First-principles data

Crystal  Symmetry  Functional  Density [g/cm³]  Mean distance to the nearest neighbour [Å]  Lattice constant a [Å]  Lattice constant b [Å]  Lattice constant c [Å]  Mean distance from the Sc site to its 4 nearest neighbours [Å]
OSSc  Cmce  DFT (r2SCAN)  3.660  2.075  11.64  5.399  5.372  2.131